Simulation summary

r2SCAN+rVV10 gives MnCa2Se3 (Cmcm, orthorhombic) an energy above hull of 108 meV/atom, a cohesive energy of 4.43 eV/atom and a density of 4.12 g/cm³. LDA predicts that Ni4Co3Fe2Mn (Pmm2, orthorhombic) (remark: doubtful: it includes the strain energy of another functional's geometry) has a formation energy of 0.01 eV per atom. r2SCAN predicts that Hf3Te2 (I4/mmm, tetragonal) has a phonon energy below which half of the resistivity at 77 K lies of 6.7 meV. r2SCAN+rVV10 gives CH3CsN2O (P212121) a field gradient Vzz (Cs) of 8.26 ×10²¹ V/m², a field gradient's asymmetry (Cs) of 0.51, a quadrupole coupling size (Cs) of 0.685 MHz, a highest NQR line (Cs) of 0.143 MHz, a field gradient Vzz (C) of 2.93 ×10²¹ V/m² and a field gradient's asymmetry (C) of 0.62. HSE06 gives Ni vacancy in CuNiSbS3 (P212121) a transition level above valence band (-1/-2) of 0.57 eV and a transition level below conduction band (-1/-2) of 0.86 eV. r2SCAN + SOC predicts that Mn3CrV2 (P4/mmm, tetragonal) has an orbital moments (spins along c, V) of -0.022 μB and an orbital moments (spins along a, V) of -0.022 μB. r2SCAN gives Zn7PbO8 (P3m1, trigonal) a volume of 12.8 Å³ per atom. r2SCAN predicts that CrMn3Ni12 (P4/mmm) has a mean Bader charge (Cr) of 0.85 e, a mean Bader charge (Mn) of 0.68 e and a mean Bader charge (Ni) of -0.24 e. r2SCAN predicts that Rh2CuAl (Fm-3m) has a permittivity at 633 nm (ε1) of -2.6 and a permittivity at 633 nm (ε2) of 19. r2SCAN predicts that Ga3O3N (P1, triclinic) has an energy above hull of 82 meV/atom, a cohesive energy of 4.71 eV/atom and a density of 4.93 g/cm³. r2SCAN+rVV10 predicts that NpMnTlSe3 (P21/m, monoclinic) has an energy above hull of 33 meV/atom, a cohesive energy of 4.33 eV/atom, a density of 6.92 g/cm³ and a formation energy with spin-orbit coupling of -1.131 eV/atom. r2SCAN+U+rVV10 gives V3SIBr6 (Cm, monoclinic) a Curie temperature of 47 K, a mean field temperature of 112 K, a Curie Weiss temperature of 111 K, a magnon bandwidth of 52 meV, a spin wave stiffness of 43 meV Å² and an exchange stiffness of 0.35 pJ/m.